Simulation summary

ZnHfO3 (space group R3c) by SevenNet-0 (machine-learned potential) → cell volume V (hexagonal axes, Z = 6) 354.9 Å³
Ag2Ga2SeS3 (space group C2) by r2SCAN → cell volume V (16 atoms) 357.0 Å³, volume per atom 22.31 Å³
Ti6Fe4ZnIn (space group I4/mmm) by N12 → cell volume V 333.9 Å³, number of atoms in the cell 24
LaOs2Cd2C (space group P4/mmm) by HSE06 → cell volume V 107.4 Å³, number of formula units Z 1
W3Nb3Pt2 (space group Pmm2) by TM → cell volume V 130.3 Å³, number of formula units Z 1
PtAg4 (space group R-3m) by EAM (force field) → cell volume V (hexagonal axes, 15 atoms) 244.0 Å³, volume per atom 16.27 Å³
YFe2Al10 (space group Cmcm) by r2SCAN → cell volume V (Z = 4) 798.7 Å³
SrCrO2 (space group P4/mmm) by r2SCAN → cell volume V 54.12 Å³, number of atoms in the cell 4, volume per atom 13.53 Å³
Sr3Fe2O5 (space group Cmmm) by r2SCAN+U → cell volume V 284.0 Å³, number of formula units Z 2
Ba2ZrTiO6 (space group P4/mmm) by MACE-MPA-0 (machine-learned potential) → cell volume V 142.4 Å³, number of atoms in the cell 10
Zn4S2SeTe (space group P3m1) by Stillinger-Weber (force field) → cell volume V 184.4 Å³, number of formula units Z 1, volume per atom 23.05 Å³
Sr3Ag2Zn2Sb4 (space group P-3m1) by PBEsol → cell volume V 299.3 Å³, number of atoms in the cell 11
Ba4Mg2PtAuSn4 (space group Imm2) by HSE12s → cell volume V 800.7 Å³, number of formula units Z 2
Au8InAl2 (space group C2/m) by r2SCAN → cell volume V (Z = 2) 388.3 Å³, volume per atom 17.65 Å³
AlIn2As3 (space group Cmc21) by HSE06 → cell volume V (Z = 4) 634.0 Å³, volume per atom 26.42 Å³
SrCaYInTe4 (space group P2/m) by r2SCAN → cell volume V 277.5 Å³, number of atoms in the cell 8
CdZn2SSe2 (space group I-4m2) by PET-OMat-S (machine-learned potential) → cell volume V 292.0 Å³, number of atoms in the cell 12
Cs2Tl3I2Br3 (space group C2/m) by r2SCAN → cell volume V 899.3 Å³, number of atoms in the cell 20
Rb2NaRhI4Br2 (space group C2/m) by MACE-MPA-0+D3(BJ) (machine-learned potential) → cell volume V 717.9 Å³, number of formula units Z 2
Mg4ZnCd3Hg4 (space group P-43m) by HSE06 → cell volume V (Z = 1) 289.7 Å³
Ba2MgZnGe2 (space group P-4m2) by r2SCAN → cell volume V 164.7 Å³, number of formula units Z 1
Rb3VF8 (space group P6_3mc) by PBE+U → cell volume V (24 atoms) 426.7 Å³, volume per atom 17.78 Å³
C4H6N4O3Te2 (space group P-1) by r2SCAN+D3(BJ) → cell volume V (38 atoms) 462.5 Å³, volume per atom 12.17 Å³
AuGaNI (space group R3m) by r2SCAN → cell volume V (hexagonal axes) 265.3 Å³, number of formula units Z 3, volume per atom 22.11 Å³
LaMg6Al2 (space group P4/mmm) by vdW-DF-cx → cell volume V (Z = 1) 211.6 Å³
K2LuInO4 (space group P2/m) by PBEsol → cell volume V (8 atoms) 117.7 Å³
Sr4AuAg3 (space group Pmm2) by r2SCAN+rVV10 → cell volume V 242.8 Å³, number of atoms in the cell 8
B2O3 (space group Pbcn) by PBE0 → cell volume V 149.4 Å³, number of formula units Z 4
Gd2LuO4I (space group Imm2) by BEEF-vdW → cell volume V (16 atoms) 324.0 Å³
KBiP2S6 (space group P2_1) by r2SCAN → cell volume V 501.8 Å³, number of atoms in the cell 20, volume per atom 25.09 Å³
K2NaIrH6 (space group Fm-3m) by r2SCAN → cell volume V 516.0 Å³, number of atoms in the cell 40, volume per atom 12.90 Å³
Lu2BeB2C2 (space group Cmmm) by r2SCAN → cell volume V (Z = 2) 166.7 Å³, volume per atom 11.91 Å³